{"compound": "GaAlSe3", "space_group": "Cm", "method": "GGA-PBEsol", "unit cell volume (20 atoms) [Å³]": 439.9, "volume per atom [Å³]": 22.00}
{"compound": "NaPrSe2", "space_group": "R-3m", "method": "GAM", "unit cell volume (hexagonal axes) [Å³]": 359.7, "number of atoms in the cell": 12}
{"compound": "BaPdF4", "space_group": "I4/mcm", "method": "PET-OMat-S (machine-learned potential)", "unit cell volume (24 atoms) [Å³]": 434.8, "volume per atom [Å³]": 18.12}
{"compound": "MgCd3Se2Te2", "space_group": "Amm2", "method": "r²SCAN", "unit cell volume [Å³]": 502.6, "number of formula units Z": 2}
{"compound": "KLi2Bi3Se6", "space_group": "C2/m", "method": "r²SCAN+rVV10", "unit cell volume [Å³]": 634.1, "number of atoms in the cell": 24}
{"compound": "L12 Co3Pt", "method": "HISS", "remark": "doubtful: the cell isn't fully relaxed", "unit cell volume (4 atoms) [Å³]": 53.03, "volume per atom [Å³]": 13.26}
{"compound": "TlGaTe2", "space_group": "I4/mcm", "method": "r²SCAN+rVV10", "unit cell volume (Z = 4) [Å³]": 489.9}
{"compound": "LuYTl2", "space_group": "Fm-3m", "method": "r²SCAN", "unit cell volume [Å³]": 420.5, "number of atoms in the cell": 16, "volume per atom [Å³]": 26.28}